Simulation summary

Task: estimate the r2SCAN meta-GGA result for crystalline Ni₂Al₃.
Answer: volume change relative to the constituent elements -1.73 %, heat of formation (ΔH_form) -309.5 kJ/mol and decomposition energy (compound minus competing phases) -12.5 kJ/mol

Q: What does DFT (PBEsol) give for TiTaNb2 (space group F-43m)?
A: The lowest ω_opt(Γ) (< 0 if imaginary) is 98.56 1/cm, the direction-averaged CLTE at room temperature is 8.245 ppm/K, the heat-capacity-weighted average of the mode Grüneisen parameters at room temperature is 1.746, the CP(T = 300 K) is 101.72 J/(mol K) and the entropy at 298.15 K is 154.20 J/(mol K).

Q: What does PBEsol+DMFT give for RuCoPtPd (space group No. 47) (on the lattice of FeCoPtPd)?
A: The electronic specific-heat coefficient γ is 32.064 mJ/(mol K²).

Q: What does PBEsol+DMFT at 600 K with a fixed double counting give for Sc₂Co (space group No. 140)?
A: The share of the density of states projected onto magnetic ions at the poorer gap edge in dynamical mean-field theory (0 if there is no gap or a wide band sets it) is 0.00 % and the electronic heat capacity coefficient by DMFT is 9.36 mJ/(mol K²).

Q: What does r2SCAN meta-GGA give for BaCu(CO₃)F₂ (space group No. 176)?
A: The vib. entropy (50 K) is 16.8 J/(mol K), the vib. entropy (100 K) is 56.0 J/(mol K), the vib. entropy (200 K) is 128.0 J/(mol K), the vib. entropy (298 K) is 182.4 J/(mol K), the vib. entropy (600 K) is 295.2 J/(mol K) and the vib. entropy (1000 K) is 388.8 J/(mol K).

Q: What does r2SCAN meta-GGA give for Ca₂YIn₉ (space group No. 123)?
A: The distance to the convex hull is 23 meV atom⁻¹, the E_coh per atom is 2.94 eV atom⁻¹, the total density of states (TDOS) at EF is 0.43 per eV per atom, the unrenormalized Sommerfeld coefficient γ0 is 12.2 mJ/(mol K²) and the ρ_calc is 6.59 g/cm^3.

Q: What does r2SCAN meta-GGA give for Ag₃CrO₆ (space group No. 36)?
A: The distance to the convex hull is 74 meV atom⁻¹, the E_coh per atom is 3.69 eV atom⁻¹, the total density of states (TDOS) at EF is 0.24 per eV per atom, the unrenormalized Sommerfeld coefficient γ0 is 5.6 mJ/(mol K²) and the ρ_calc is 5.69 g/cm^3.

Q: What does r2SCAN meta-GGA give for Y₂Ru₅InSi₂ (space group No. 127)?
A: The distance to the convex hull is 2 meV atom⁻¹, the E_coh per atom is 5.77 eV atom⁻¹, the total density of states (TDOS) at EF is 0.54 per eV per atom, the unrenormalized Sommerfeld coefficient γ0 is 12.6 mJ/(mol K²) and the ρ_calc is 8.61 g/cm^3.